Computed values

Compound & Space group & Method & E above hull [meV/atom] & Mass density [g cm⁻³] \\
\hline
F4 S1 W1 & Pca2_1 & r2SCAN+U+rVV10 & 45 & 4.68 \\